Simulation summary

## amorphous Sr39Ta31Zr30 oxide
r2SCAN+rVV10 results
remark: a learned potential made the glass
density d: 5.89 g/cm3

## Pm-3m Ti3InN(110) on Fd-3m Bi2Ru2O7(110)
r2SCAN+rVV10 results
work of separation (WoS): 5.48 J/m2
minimum atom–atom distance between film and substrate: 1.84 Å

## VFe6Sn intermetallic (P4/mmm, tetragonal)
r2SCAN results
mean Bader charge on vanadium atoms: 0.89 e
mean Bader charge on iron atoms: -0.13 e
mean Bader charge on tin atoms: -0.10 e

## dysprosium disulfide (DyS2) (P21/c, monoclinic)
r2SCAN+rVV10 with independent particles and HSE06's gap, where absorption reaches 1 per μm results
remark: by direct transitions alone, 1.69 eV above the indirect gap
photon energy at α = 1 × 10⁴ cm⁻¹: 2.69 eV

## GeOPt (Pca21, orthorhombic)
PBEsol results
εs: 23.9

## cobalt palladium niobium selenide Co2PdNb4Se12 (C2/m, monoclinic)
r2SCAN+rVV10 results
cobalt electric field gradient (Vzz): -4.78 ×10²¹ V/m²
EFG asymmetry parameter η at the Co site: 0.46
absolute value of eQV_zz/h at the cobalt nucleus: 48.6 MHz
highest zero-field quadrupole resonance frequency of the Co nuclei: 10.2 MHz

## rock-salt yttrium monoselenide, +1.6% axial strain in the [001] direction
PBEsol results
average DOS within approximately ±0.2 eV of the Fermi level: 0.495 states/eV per atom
⟨vF⟩: 8.347 10⁵ m/s
E_strained − E_unstrained: 3.326 meV/atom
tension-positive uniaxial stress: 3.075 GPa

## BiInO3 (R3c), electrons
r2SCAN+SOC results
Seebeck coefficient (1e+18 cm⁻³ doping, 900 K): -764 μV/K
Seebeck coefficient (1e+19 cm⁻³ doping, 900 K): -566 μV/K
Seebeck coefficient (1e+20 cm⁻³ doping, 900 K): -368 μV/K
Seebeck coefficient (1e+21 cm⁻³ doping, 900 K): -172 μV/K

## B-type Sc2O3 (C2/m), at 3 GPa
r2SCAN results
calculated bandgap: 4.08 eV
lab value: Sc2O3 (Ia-3) at ambient pressure: band gap 6.0 eV (approximate)

## HoPO4 (I41/amd)
B3LYP results
elastic stiffness coefficient c33: 376 GPa
elastic stiffness coefficient c44: 76.7 GPa
elastic stiffness coefficient c66: 21.4 GPa

## Th3P4-type hafnium(IV) nitride, Si(N)
r2SCAN with HSE06 band edges results
transition level (+1/+3) above Ev: 1.00 eV
transition level (+1/+3) below Ec: 0.94 eV
transition level (-1/+1) above Ev: 1.37 eV
transition level (-1/+1) below Ec: 0.58 eV

## Ag4Au4Al (I4/mmm)
r2SCAN results
remark: metallic, and in good metals electrons carry most of the heat
ratio of bulk modulus to shear modulus: 5.74
longitudinal sound velocity vL: 3.42 km s⁻¹
vt: 1.28 km s⁻¹
average sound velocity: 1.46 km s⁻¹
Debye temperature: 168 K
κL,min: 0.50 W m-1 K-1

## praseodymium cobalt germanide PrCoGe2 (Cmcm, orthorhombic)
r2SCAN results
mean atoms-in-molecules (AIM) basin volume for Pr: 20.3 Å³
mean atoms-in-molecules (AIM) basin volume for Co: 14.3 Å³
mean atoms-in-molecules (AIM) basin volume for Ge: 20.4 Å³

## sodium magnesium zirconium selenide Na2MgZrSe4 (P2/m, monoclinic), under biaxial strain of +0.5% in the (010) plane
r2SCAN results
lowest q = 0 optical phonon frequency ν_opt (minus sign if imaginary): 60.66 1/cm

## Ge2InO7Y (C2, monoclinic)
PBEsol results
electron effective mass: 0.34 m0

## CdPb3Sn2S6 (Pm), at 6 GPa
SevenNet-0 (machine-learned potential) results
lowest q = 0 optical phonon frequency ν_opt (minus sign if imaginary): 26.43 1/cm

## tantalum(V) nitride (Ta3N5) (Cmcm, orthorhombic)
r2SCAN results
coefficient of thermal expansion (CTE) in the a direction at room temperature: 5.0 ppm/K
axial thermal expansivity (1/b)(db/dT) at room temperature: 1.2 ppm/K
coefficient of thermal expansion (CTE) in the c direction at room temperature: 5.9 ppm/K

## Ba2BiBrCa2Te2 (I4/mmm, tetragonal)
PET-OMat-S (machine-learned potential) results
enthalpy of formation: -1.50 eV per atom

## Bi2F2OSr2Ti2 (I4/mmm, tetragonal), dilute N(O)
r2SCAN results
remark: with a chemical potential of -5.67 eV for the replaced atom
heat of solution ΔH_sol from the pure element: -3.21 eV

## BaAg2SiTe3S (Cm), electrons
HSE06+SOC results
Seebeck coefficient (1e+18 cm⁻³ doping, 600 K): -501 μV/K
Seebeck coefficient (1e+19 cm⁻³ doping, 600 K): -307 μV/K
Seebeck coefficient (1e+20 cm⁻³ doping, 600 K): -145 μV/K
Seebeck coefficient (1e+21 cm⁻³ doping, 600 K): -53 μV/K

## ordered Ge0.4Si0.6 (Imma, orthorhombic)
r2SCAN0 results
calculated bandgap: 1.75 eV

## Ag2S3Si (P21/c, monoclinic), holes
r2SCAN+SOC results
Seebeck coefficient (1e+18 cm⁻³ doping, 900 K): 765 μV/K
Seebeck coefficient (1e+19 cm⁻³ doping, 900 K): 567 μV/K
Seebeck coefficient (1e+20 cm⁻³ doping, 900 K): 369 μV/K
Seebeck coefficient (1e+21 cm⁻³ doping, 900 K): 178 μV/K

## CaGeO5Zr (C2/c, monoclinic), under biaxial strain of -0.8% in the (001) plane
PBEsol results
lowest q = 0 optical phonon frequency ν_opt (minus sign if imaginary): -48.45 1/cm
relative permittivity εr (electronic contribution, averaged over directions): 3.955
directionally averaged long-wavelength refractive index: 1.989

## Mo2(PO4)3 (P1)
r2SCAN+U results
electron effective mass: 5.10 m0

## iron protactinium tungsten oxide Fe2PaWO8 (I-4m2, tetragonal)
r2SCAN+U results
shortest Fe–O distance: 1.86 Å
shortest W–O distance: 1.97 Å
shortest Pa–O distance: 2.13 Å

## wurtzite ZnO (P63mc), Rh on Zn's site
r2SCAN with HSE06 band edges results
triple donor level (+2/+3) above Ev: 0.25 eV
triple donor level (+2/+3) below Ec: 2.28 eV
double donor level (+1/+2) above Ev: 1.12 eV
double donor level (+1/+2) below Ec: 1.41 eV

## sodium silver carbide NaAgC2 (P4/mmm, tetragonal)
r2SCAN results
sodium electric field gradient (Vzz): 1.97 ×10²¹ V/m²
EFG asymmetry parameter η at the Na site: 0.00
absolute value of eQV_zz/h at the sodium nucleus: 4.95 MHz
highest zero-field quadrupole resonance frequency of the Na nuclei: 2.47 MHz
silver electric field gradient (Vzz): -37.1 ×10²¹ V/m²
EFG asymmetry parameter η at the Ag site: 0.00

## Ba2HP (P21/c, monoclinic)
HSE06 results
calculated bandgap: 1.79 eV

## ordered Sn0.25Si0.75 (P3m1, trigonal), Al(Sn) (site 2 of 2), 1 in every 8 substituted
PBEsol results
average DOS within approximately ±0.4 eV of the Fermi level: 0.113 states/eV per atom

## O5SeTl12 (C2/m, monoclinic)
r2SCAN+rVV10 results
calculated minimum vertical gap between the valence and conduction bands: 0.73 eV
calculated fundamental gap including spin–orbit effects: 0.62 eV

## strontium lanthanum telluride SrLa4Te5 (I4/m, tetragonal), spin-orbit: if heavy
the Boltzmann equation for a metal (r2SCAN, scaled by Ziman's formula, with PBEsol's spin-orbit correction) results
Ziman resistivity ρe-ph at T = 77 K (r²SCAN plus SOC correction, if any): 7.59 uOhm cm

## gallium tantalum selenide Ga2TaSe5 (C2, monoclinic)
r2SCAN+rVV10 results
net magnetization: 0.00 μ_B/atom